OFR2 predicts that a neutral H interstitial in ZrRh8Sb2 (Immm) (33-atom cell, from the pure elements) (remark: doubtful: it includes the strain energy of another functional's geometry) has an energy of formation of -0.49 eV.